Computed values

crystal  symmetry  functional  resistivity times mean free path along worst axis [×10⁻¹⁶ Ω m²]
BaAu6Al  P4/mmm  r²SCAN  15.5